Ti2NbN3 [Immm] was studied in vdW-DF-cx, where its conventional cell volume equals 118.4 Å³, its number of atoms in the cell equals 12 and its volume per atom equals 9.866 Å³.

SrBi4O6Br2 [I4/mmm] was studied in rVV10, where its unit cell volume equals 515.1 Å³ and its number of atoms in the cell equals 26.

cubic perovskite BaRuO$_3$ was studied in revTPSS (remark: doubtful), where its unit cell volume equals 65.39 Å³ and its number of atoms in the cell equals 5.

InAl3As4 [P-4m2] was studied in GFN1-xTB (tight binding), where its cell volume V equals 181.0 Å³ and its number of formula units Z equals 1.

Within HSE, Ba2LuNbO6 [R-3] is found to have a unit cell volume (hexagonal axes, 30 atoms) of 440.4 Å³ and a volume per atom of 14.68 Å³.

Within HISS, Mg$_2$Rh [C2/m] is found to have a conventional cell volume (6 atoms) of 101.9 Å³.

LiCu$_5$As$_2$S$_8$ [Pm] was studied in r²SCAN, where its unit cell volume (16 atoms) equals 294.6 Å³.

Ta$_2$TiNb$_{12}$ [I4/m] was studied in PET-MAD-S 1.6 (machine-learned potential), where its volume of the unit cell (Z = 2) equals 545.1 Å³.